* Na4GeO4 [P-1], Ni on Ge's site, in the growth that favours it most: r2SCAN with HSE06 band edges defect formation energy ΔHD,q (q = +2, EF = EV) -0.63 eV, defect formation energy ΔHD,q (q = +1, EF = EV) -0.85 eV, defect formation energy ΔHD,q (q = -1, EF = EV) 2.97 eV, defect formation energy ΔHD,q (q = -2, EF = EV) 8.25 eV
* K1 S4 Si1 Y1 [P2₁, no. 4]: PBEsol, at the ground state's structure estimated energy separation from the Ce³⁺ 5d state to the conduction band minimum 0.61 eV